We ran r²SCAN on a dilute In solute in Ru5Si3 [Pbam] and found that its solution energy of In is 1.00 eV, its heat of solution of indium at its solubility limit is 1.32 eV and its change in crystal volume on incorporating a single indium impurity is 8.1 Å^3.